{"formula": "RuGa2", "sg": "Fddd", "case": "-2% biaxial strain in the (100) plane", "xc": "r2SCAN", "remark": "without LO-TO splitting", "highest zone-center phonon [cm⁻¹]": 313}
{"formula": "Mg8CuAg7Sb8", "sg": "F-43m", "case": "(110) surface", "xc": "r2SCAN+rVV10", "surface energy [J/m²]": 0.84}
{"formula": "Zr3Ru4Bi", "sg": "P4/mmm", "case": "(001) surface", "xc": "RPBE", "adsorption energy of whole N2 in RPBE [eV]": -0.59}
{"formula": "Ca2Mg3La", "sg": "P4/mmm", "case": "neutral Mg-on-La antisite defect (Mg_La), simulation box of 72 atoms", "xc": "r2SCAN+D3(BJ)", "density of states within about 0.4 eV of the Fermi level [states/eV per atom]": 0.853}
{"formula": "La2RhIrB2N2", "sg": "P-4m2", "xc": "r2SCAN", "plasma energy [eV]": 3.7, "root mean square Fermi speed [×10⁶ m/s]": 0.63, "states of both spins at Fermi level [per eV per atom]": 0.18, "electron phonon coupling lambda": 0.26, "transport electron phonon coupling": 0.25, "phonon energy below which half of the transport coupling lies [meV]": 26}
{"formula": "Rb3ReO5", "sg": "P3121", "xc": "r2SCAN0", "static dielectric constant": 10.1}
{"formula": "chalcopyrite ZnGeAs2", "sg": "I-42d", "xc": "r2SCAN", "Frohlich binding (hole) [meV]": 2, "Frohlich binding (electron) [meV]": 1}
{"formula": "Sr2Al2GeO7", "sg": "P21", "case": "at 300 K", "xc": "r2SCAN", "lattice thermal conductivity (a) [W/(m K)]": 3.0, "lattice thermal conductivity (b) [W/(m K)]": 3.8, "lattice thermal conductivity (c) [W/(m K)]": 3.6}
{"formula": "Li2CePN", "sg": "I4/mcm", "xc": "r2SCAN", "energy above hull [meV/atom]": 51, "cohesive energy [eV/atom]": 4.21, "density [g/cm³]": 4.24}
{"formula": "SrHI", "sg": "P4/nmm", "case": "holes", "xc": "HSE06 + spin-orbit coupling", "Seebeck coefficient at 900 K (doping 1e+18 per cm³) [μV/K]": 615, "Seebeck coefficient at 900 K (doping 1e+19 per cm³) [μV/K]": 418, "Seebeck coefficient at 900 K (doping 1e+20 per cm³) [μV/K]": 229, "Seebeck coefficient at 900 K (doping 1e+21 per cm³) [μV/K]": 95}
{"formula": "SrPtIrO6", "sg": "P312", "xc": "r2SCAN", "electron effective mass [electron masses]": 7.20}
{"formula": "DyPd2Sn", "sg": "Fm-3m", "xc": "r2SCAN", "states at the Fermi level per eV per atom of its element (Dy 5d)": 0.54, "states at the Fermi level per eV per atom of its element (Pd 4d)": 0.29, "states at the Fermi level per eV per atom of its element (Sn 5s)": 0.031, "states at the Fermi level per eV per atom of its element (Sn 5p)": 0.57}
{"formula": "CsFePuCl6", "sg": "C2", "xc": "r2SCAN+U+rVV10", "energy above hull [meV/atom]": 77, "density [g/cm³]": 3.53, "formation energy with spin-orbit coupling [eV/atom]": -1.953}
{"formula": "Rh2PdSi2", "sg": "P4/mbm", "xc": "HSE06", "calculated band gap [eV]": 0.00}
{"formula": "Sc4Rh2AuIn", "sg": "R-3m", "xc": "r2SCAN", "absorption of a small sphere in water (400 to 700 nm) [μm²/μm³]": 20, "absorption of a small sphere in water (700 to 1350 nm) [μm²/μm³]": 9.8}
{"formula": "Mn2Co2Ni2SnGe", "sg": "Amm2", "xc": "r2SCAN", "calculated band gap [eV]": 0.00}